Computed values

Task: estimate the r2SCAN+rVV10 result for the 121Sb Mössbauer spectrum of ordered Sb2Se1.5S1.5 (space group P21/m).
Answer: mean isomer shift δ with respect to InSb -6.03 mm/s

Task: estimate the r2SCAN meta-GGA result for the 121Sb Mössbauer spectrum of Sr2Ni4ZnSb3 (space group P-4m2).
Answer: mean isomer shift δ with respect to InSb 1.84 mm/s